Simulation summary

r2SCAN gives KNaRhH5 (space group Amm2, No. 38) a unit cell volume of 421.1 Å³, a number of formula units Z of 4 and a volume per atom of 13.16 Å³.
PBE+D3 predicts that K2AuCl3 (space group P-3m1, No. 164) has a conventional cell volume of 166.8 Å³ and a number of atoms in the cell of 6.
vdW-DF2 gives V5Ge3 (space group I4/mcm, No. 140) a conventional cell volume of 472.0 Å³, a number of atoms in the cell of 32 and a volume per atom of 14.75 Å³.
MACE-MPA-0 (machine-learned potential) predicts that SrO3 (space group Aea2, No. 41) (remark: doubtful: it relaxed to a cell whose proportions differ from the given one's by over 8%) has a cell volume V of 236.7 Å³, a number of formula units Z of 4 and a volume per atom of 14.79 Å³.
r2SCAN predicts that Cu2RuO6 (space group P-1, No. 2) has a unit cell volume of 274.0 Å³ and a number of formula units Z of 2.
r2SCAN predicts that CrSi3 (space group Fmmm, No. 69) has a cell volume V (32 atoms) of 415.0 Å³ and a volume per atom of 12.97 Å³.
r2SCAN+U predicts that MgInVO4 (space group C2/m, No. 12) has a cell volume of 329.8 Å³, a number of atoms in the cell of 28 and a volume per atom of 11.78 Å³.
r2SCAN gives Ca2Au3Zn4Al (space group P-4m2, No. 115) a cell volume of 195.2 Å³ and a number of formula units Z of 1.
HSE06 gives Ba2MgCd3Ge4 (space group C222) a unit-cell volume of 500.4 Å³ and a number of formula units Z of 2.
r2SCAN+rVV10 gives Pa2SI8 (space group C2/m, No. 12) a volume of the conventional unit cell (Z = 2) of 1051 Å³ and a volume per atom of 47.79 Å³.
r2SCAN predicts that Ba2Co2O5 (space group I41/amd) has a unit cell volume (36 atoms) of 559.1 Å³.
r2SCAN predicts that SrGaP (space group P3m1, No. 156) has a volume of the unit cell (3 atoms) of 73.30 Å³.
r2SCAN+rVV10 predicts that TlHo5Te4 (space group I4/m, No. 87) has a cell volume V of 572.6 Å³ and a number of formula units Z of 2.
r2SCANh predicts that lutetium tungstate (space group Ia-3d, No. 230) has a conventional cell volume of 2497 Å³ and a number of formula units Z of 8.
HISS gives Li5CdCu4 (space group Cmmm, No. 65) a volume of the conventional unit cell (Z = 2) of 299.8 Å³.
r2SCANh gives Fr2Ga2Bi2O (space group C2/m, No. 12) a unit cell volume of 468.8 Å³ and a number of atoms in the cell of 14.